Al2SnTe4 (space group I422) / r2SCAN+rVV10 / unit cell volume: 437.4 Å³ / number of formula units Z: 2
Ca4NiFe8O17 (space group P1) / PBE+U / unit cell volume (30 atoms): 360.0 Å³
BaHgO2 (space group P6322) / r2SCAN meta-GGA / unit cell volume (Z = 6): 508.1 Å³
Cu2AlInW4O16 (space group C2) / GGA-PBEsol / unit cell volume: 526.3 Å³ / number of formula units Z: 2